According to r2SCAN meta-GGA, monoclinic Mg4PdBi (C2/c, no. 15) has an energy above hull (E_hull) of 68 meV per atom, a crystal binding energy relative to isolated atoms of 2.54 eV per atom, a density of states at the Fermi level of 0.32 per eV per atom, an unenhanced Sommerfeld coefficient γ of 4.56 mJ/(mol K²), a density of 4.98 g/cc and an energy of formation including the spin-orbit interaction of -0.328 eV per atom.

At the r2SCAN+rVV10 level, monoclinic Rb2CeSnTe4 (P2/m, no. 10) shows an energy above hull (E_hull) of 57 meV per atom, a crystal binding energy relative to isolated atoms of 3.57 eV per atom, a density of states at the Fermi level of 1.12 per eV per atom, an unenhanced Sommerfeld coefficient γ of 21.12 mJ/(mol K²), a density of 5.11 g/cc and an energy of formation including the spin-orbit interaction of -1.121 eV per atom.

According to r2SCAN meta-GGA, Hf4Ag3Au (P4mm) has an energy above hull (E_hull) of 0.0 meV per atom, a crystal binding energy relative to isolated atoms of 4.92 eV per atom, a density of states at the Fermi level of 0.50 per eV per atom, an unenhanced Sommerfeld coefficient γ of 9.44 mJ/(mol K²), a density of 13.29 g/cc and an energy of formation including the spin-orbit interaction of -0.243 eV per atom.

At the r2SCAN meta-GGA level, monoclinic Cu10Al7 (C2/m, no. 12) shows an energy above hull (E_hull) of 4 meV per atom, a crystal binding energy relative to isolated atoms of 4.00 eV per atom, a density of states at the Fermi level of 0.20 per eV per atom, an unenhanced Sommerfeld coefficient γ of 8.2 mJ/(mol K²) and a density of 6.06 g/cc.

According to r2SCAN meta-GGA, tetragonal Ni9Zn2Ga (P4/mmm, no. 123) has an energy above hull (E_hull) of 16 meV per atom, a crystal binding energy relative to isolated atoms of 4.13 eV per atom, a density of states at the Fermi level of 0.65 per eV per atom, an unenhanced Sommerfeld coefficient γ of 18.4 mJ/(mol K²) and a density of 9.13 g/cc.

According to r2SCAN meta-GGA, trigonal Ag5Pb2O6 (P-31m, no. 162) has an energy above hull (E_hull) of 0.0 meV per atom, a crystal binding energy relative to isolated atoms of 3.42 eV per atom, a density of states at the Fermi level of 0.10 per eV per atom, an unenhanced Sommerfeld coefficient γ of 2.9 mJ/(mol K²), a density of 8.80 g/cc and an energy of formation including the spin-orbit interaction of -0.529 eV per atom. In experiments on Ag5Pb2O6 (P-31m), the Sommerfeld coefficient is 3.42 mJ/(mol K²) (single crystal, specific heat).

According to r2SCAN meta-GGA, tetragonal YPd2Pt (P4/mmm, no. 123) has an energy above hull (E_hull) of 0.0 meV per atom, a crystal binding energy relative to isolated atoms of 5.45 eV per atom, a density of states at the Fermi level of 0.48 per eV per atom, an unenhanced Sommerfeld coefficient γ of 4.48 mJ/(mol K²), a density of 12.01 g/cc and an energy of formation including the spin-orbit interaction of -0.931 eV per atom.

At the r2SCAN meta-GGA level, hexagonal LaPd4In6 (P-6m2, no. 187) shows an energy above hull (E_hull) of 18 meV per atom, a crystal binding energy relative to isolated atoms of 3.79 eV per atom, a density of states at the Fermi level of 0.37 per eV per atom, an unenhanced Sommerfeld coefficient γ of 9.6 mJ/(mol K²) and a density of 9.04 g/cc.

According to r2SCAN meta-GGA, rhombohedral Sc2SnP (R-3m, no. 166) has an energy above hull (E_hull) of 31 meV per atom, a crystal binding energy relative to isolated atoms of 4.84 eV per atom, a density of states at the Fermi level of 0.36 per eV per atom, an unenhanced Sommerfeld coefficient γ of 3.36 mJ/(mol K²), a density of 4.58 g/cc and an energy of formation including the spin-orbit interaction of -1.164 eV per atom.

According to r2SCAN meta-GGA, cubic CaMg13 (Fm-3c, no. 226) has an energy above hull (E_hull) of 57 meV per atom, a crystal binding energy relative to isolated atoms of 1.71 eV per atom, a density of states at the Fermi level of 0.28 per eV per atom, an unenhanced Sommerfeld coefficient γ of 9.2 mJ/(mol K²) and a density of 1.67 g/cc.

According to r2SCAN meta-GGA, cubic Y4Ir7Si6 (Im-3m, no. 229) has an energy above hull (E_hull) of 63 meV per atom, a crystal binding energy relative to isolated atoms of 6.64 eV per atom, a density of states at the Fermi level of 0.37 per eV per atom, an unenhanced Sommerfeld coefficient γ of 14.8 mJ/(mol K²), a density of 11.03 g/cc and an energy of formation including the spin-orbit interaction of -1.076 eV per atom.

At the r2SCAN meta-GGA level, tetragonal Fe4Rh2GaSi (P-4m2, no. 115) shows an energy above hull (E_hull) of 66 meV per atom, a crystal binding energy relative to isolated atoms of 4.98 eV per atom, a density of states at the Fermi level of 0.60 per eV per atom, an unenhanced Sommerfeld coefficient γ of 11.36 mJ/(mol K²) and a density of 8.84 g/cc.

According to r2SCAN meta-GGA, orthorhombic YFe4Si (Cmmm, no. 65) has an energy above hull (E_hull) of 57 meV per atom, a crystal binding energy relative to isolated atoms of 4.82 eV per atom, a density of states at the Fermi level of 0.50 per eV per atom, an unenhanced Sommerfeld coefficient γ of 7.02 mJ/(mol K²) and a density of 6.46 g/cc.

At the r2SCAN meta-GGA level, monoclinic Ag8Au2Sn (C2/m, no. 12) shows an energy above hull (E_hull) of 28 meV per atom, a crystal binding energy relative to isolated atoms of 3.03 eV per atom, a density of states at the Fermi level of 0.27 per eV per atom, an unenhanced Sommerfeld coefficient γ of 7.0 mJ/(mol K²), a density of 11.62 g/cc and an energy of formation including the spin-orbit interaction of -0.018 eV per atom.

According to r2SCAN meta-GGA, trigonal La2ScP3 (P-3m1, no. 164) has an energy above hull (E_hull) of 64 meV per atom, a crystal binding energy relative to isolated atoms of 5.39 eV per atom, a density of states at the Fermi level of 0.06 per eV per atom, an unenhanced Sommerfeld coefficient γ of 0.90 mJ/(mol K²) and a density of 4.65 g/cc.

At the r2SCAN meta-GGA level, Mn4Sb3As (P-6m2) shows an energy above hull (E_hull) of 29 meV per atom, a crystal binding energy relative to isolated atoms of 3.19 eV per atom, a density of states at the Fermi level of 0.42 per eV per atom, an unenhanced Sommerfeld coefficient γ of 7.92 mJ/(mol K²), a density of 6.63 g/cc and an energy of formation including the spin-orbit interaction of -0.258 eV per atom.

According to r2SCAN meta-GGA, ZrPtSi (Pnma) has an energy above hull (E_hull) of 0.0 meV per atom, a crystal binding energy relative to isolated atoms of 6.58 eV per atom, a density of states at the Fermi level of 0.09 per eV per atom, an unenhanced Sommerfeld coefficient γ of 0.60 mJ/(mol K²), a density of 10.64 g/cc and an energy of formation including the spin-orbit interaction of -1.226 eV per atom.

According to r2SCAN meta-GGA, RhPdAl4 (C2/m) has an energy above hull (E_hull) of 73 meV per atom, a crystal binding energy relative to isolated atoms of 4.71 eV per atom, a density of states at the Fermi level of 0.16 per eV per atom, an unenhanced Sommerfeld coefficient γ of 2.34 mJ/(mol K²) and a density of 6.13 g/cc.

At the r2SCAN meta-GGA level, CaFeZr2N4 (Cmcm) shows an energy above hull (E_hull) of 48 meV per atom, a crystal binding energy relative to isolated atoms of 6.05 eV per atom, a density of states at the Fermi level of 0.27 per eV per atom, an unenhanced Sommerfeld coefficient γ of 5.20 mJ/(mol K²) and a density of 5.52 g/cc.

According to r2SCAN meta-GGA, CaFePN (P4/nmm) has an energy above hull (E_hull) of 0.0 meV per atom, a crystal binding energy relative to isolated atoms of 4.75 eV per atom, a density of states at the Fermi level of 0.30 per eV per atom, an unenhanced Sommerfeld coefficient γ of 2.88 mJ/(mol K²) and a density of 4.35 g/cc.

According to r2SCAN meta-GGA, monoclinic YAu2Al3 (C2/m, no. 12) has an energy above hull (E_hull) of 22 meV per atom, a crystal binding energy relative to isolated atoms of 4.32 eV per atom, a density of states at the Fermi level of 0.30 per eV per atom, an unenhanced Sommerfeld coefficient γ of 4.26 mJ/(mol K²), a density of 8.26 g/cc and an energy of formation including the spin-orbit interaction of -0.727 eV per atom.

According to r2SCAN meta-GGA, monoclinic Co2SnAs (P21/c, no. 14) has an energy above hull (E_hull) of 27 meV per atom, a crystal binding energy relative to isolated atoms of 3.97 eV per atom, a density of states at the Fermi level of 0.10 per eV per atom, an unenhanced Sommerfeld coefficient γ of 0.92 mJ/(mol K²), a density of 8.85 g/cc and an energy of formation including the spin-orbit interaction of -0.076 eV per atom.

According to r2SCAN meta-GGA, tetragonal Pt4Cu3Ge (I4/mmm, no. 139) has an energy above hull (E_hull) of 6 meV per atom, a crystal binding energy relative to isolated atoms of 5.06 eV per atom, a density of states at the Fermi level of 0.34 per eV per atom, an unenhanced Sommerfeld coefficient γ of 6.48 mJ/(mol K²), a density of 15.78 g/cc and an energy of formation including the spin-orbit interaction of -0.246 eV per atom.

According to r2SCAN meta-GGA, monoclinic Ca3MgCu3 (P21/m, no. 11) has an energy above hull (E_hull) of 23 meV per atom, a crystal binding energy relative to isolated atoms of 2.90 eV per atom, a density of states at the Fermi level of 0.55 per eV per atom, an unenhanced Sommerfeld coefficient γ of 9.10 mJ/(mol K²) and a density of 3.18 g/cc.

According to r2SCAN meta-GGA, tetragonal BaSr2Pd2 (P4/mbm, no. 127) has an energy above hull (E_hull) of 61 meV per atom, a crystal binding energy relative to isolated atoms of 3.23 eV per atom, a density of states at the Fermi level of 0.25 per eV per atom, an unenhanced Sommerfeld coefficient γ of 2.90 mJ/(mol K²) and a density of 5.57 g/cc.

At the r2SCAN meta-GGA level, triclinic CsAg2HgF8 (P-1, no. 2) shows an energy above hull (E_hull) of 70 meV per atom, a crystal binding energy relative to isolated atoms of 2.79 eV per atom, a density of states at the Fermi level of 0.43 per eV per atom, an unenhanced Sommerfeld coefficient γ of 12.2 mJ/(mol K²), a density of 5.47 g/cc and an energy of formation including the spin-orbit interaction of -1.632 eV per atom.

At the r2SCAN meta-GGA level, tetragonal Cu3InS4 (I-42m, no. 121) shows an energy above hull (E_hull) of 3 meV per atom, a crystal binding energy relative to isolated atoms of 3.71 eV per atom, a density of states at the Fermi level of 0.73 per eV per atom, an unenhanced Sommerfeld coefficient γ of 13.84 mJ/(mol K²) and a density of 4.70 g/cc.

According to r2SCAN meta-GGA, Ni3Cu4 (I4/mmm) has an energy above hull (E_hull) of 33 meV per atom, a crystal binding energy relative to isolated atoms of 4.19 eV per atom, a density of states at the Fermi level of 0.65 per eV per atom, an unenhanced Sommerfeld coefficient γ of 10.64 mJ/(mol K²) and a density of 9.29 g/cc.

At the r2SCAN meta-GGA level, tetragonal Nb2VRu (P4/mmm, no. 123) shows an energy above hull (E_hull) of 25 meV per atom, a crystal binding energy relative to isolated atoms of 6.21 eV per atom, a density of states at the Fermi level of 0.56 per eV per atom, an unenhanced Sommerfeld coefficient γ of 5.24 mJ/(mol K²) and a density of 8.96 g/cc.

At the r2SCAN meta-GGA level, tetragonal LaSc4Mg5 (P4/mmm, no. 123) shows an energy above hull (E_hull) of 30 meV per atom, a crystal binding energy relative to isolated atoms of 2.91 eV per atom, a density of states at the Fermi level of 0.91 per eV per atom, an unenhanced Sommerfeld coefficient γ of 21.6 mJ/(mol K²) and a density of 2.94 g/cc.

According to r2SCAN meta-GGA, monoclinic CaLa8Ru4 (C2/m, no. 12) has an energy above hull (E_hull) of 67 meV per atom, a crystal binding energy relative to isolated atoms of 4.74 eV per atom, a density of states at the Fermi level of 0.74 per eV per atom, an unenhanced Sommerfeld coefficient γ of 22.6 mJ/(mol K²) and a density of 6.14 g/cc.

According to r2SCAN meta-GGA, tetragonal Ru2NbSn (I4/mmm, no. 139) has an energy above hull (E_hull) of 21 meV per atom, a crystal binding energy relative to isolated atoms of 5.89 eV per atom, a density of states at the Fermi level of 0.42 per eV per atom, an unenhanced Sommerfeld coefficient γ of 3.96 mJ/(mol K²), a density of 10.71 g/cc and an energy of formation including the spin-orbit interaction of -0.312 eV per atom.